DFT results

Task: estimate the r2SCAN with HSE06 band edges result for Fe on Mg's site in Mg2GaSbN4 in Pmn21.
Answer: no. of unpaired electrons for defect charge +2 4, no. of unpaired electrons for defect charge +1 5 and no. of unpaired electrons for defect charge 0 4

Task: estimate the r2SCAN+rVV10 with HSE06 band edges result for V<sub>Li</sub> in Cs<sub>2</sub>LiScCl<sub>6</sub> in R-3m, rhombohedral (remark: further charges may be stable).
Answer: no. of unpaired electrons for defect charge 0 1 and no. of unpaired electrons for defect charge -1 0.00

Task: estimate the r2SCAN with HSE06 band edges result for Cr vacancy in AgBiCr2O8 in I-4 (site 2d at 0 0.5 0.75) (remark: By its imaginary polar vibration the perfect crystal would distort at 0 K, and these numbers are for the undistorted form).
Answer: no. of unpaired electrons for defect charge +1 1, no. of unpaired electrons for defect charge 0 0.00 and no. of unpaired electrons for defect charge -6 0.00

Task: estimate the r2SCAN with HSE06 band edges result for V<sub>As</sub> in B<sub>6</sub>As in R-3m, rhombohedral.
Answer: no. of unpaired electrons for defect charge +1 0.00, no. of unpaired electrons for defect charge 0 1 and no. of unpaired electrons for defect charge -2 1

Task: estimate the r2SCAN with HSE06 band edges result for Si<sub>i</sub> in gamma-Ca<sub>2</sub>SiO<sub>4</sub> in Pnma, orthorhombic (remark: further charges may be stable).
Answer: no. of unpaired electrons for defect charge +4 0.00, no. of unpaired electrons for defect charge +2 0.00, no. of unpaired electrons for defect charge +1 1 and no. of unpaired electrons for defect charge 0 0.00

Q: What does r2SCAN+rVV10 with HSE06 band edges give for V<sub>Se</sub> in NaDySe<sub>2</sub> in R-3m, rhombohedral (remark: further charges may be stable)?
A: The no. of unpaired electrons for defect charge +2 is 0.00, the no. of unpaired electrons for defect charge +1 is 1 and the no. of unpaired electrons for defect charge 0 is 0.00.

Task: estimate the r2SCAN with HSE06 band edges result for Ca<sub>i</sub> in weberite Ca<sub>2</sub>Sb<sub>2</sub>O<sub>7</sub> (remark: further charges may be stable).
Answer: no. of unpaired electrons for defect charge +2 0.00 and no. of unpaired electrons for defect charge +1 1

Q: What does r2SCAN+rVV10 with HSE06 band edges give for Ba<sub>K</sub> in K<sub>6</sub>Na<sub>3</sub>GaSb<sub>4</sub> in P6<sub>3</sub>/mmc, hexagonal (remark: further charges may be stable)?
A: The no. of unpaired electrons for defect charge +1 is 0.00 and the no. of unpaired electrons for defect charge 0 is 1.

Task: estimate the r2SCAN+rVV10 with HSE06 band edges result for Li<sub>Mg</sub> in AgMg<sub>2</sub>InSe<sub>4</sub> in I-42m, tetragonal (remark: further charges may be stable).
Answer: no. of unpaired electrons for defect charge 0 1 and no. of unpaired electrons for defect charge -1 0.00

Task: estimate the r2SCAN with HSE06 band edges result for N<sub>O</sub> in Mg<sub>2</sub>SiO<sub>4</sub> in Fd-3m, cubic.
Answer: no. of unpaired electrons for defect charge +1 2, no. of unpaired electrons for defect charge 0 1 and no. of unpaired electrons for defect charge -1 0.00

Q: What does r2SCAN with HSE06 band edges give for a vanadium atom occupying a Ge lattice site in sillenite-type Bi<sub>12</sub>GeO<sub>20</sub> (remark: further charges may be stable)?
A: The no. of unpaired electrons for defect charge +1 is 0.00 and the no. of unpaired electrons for defect charge 0 is 1.

Q: What does r2SCAN with HSE06 band edges give for Na<sub>Ca</sub> in anhydrite II (CaSO<sub>4</sub>) (remark: further charges may be stable)?
A: The no. of unpaired electrons for defect charge 0 is 1 and the no. of unpaired electrons for defect charge -1 is 0.00.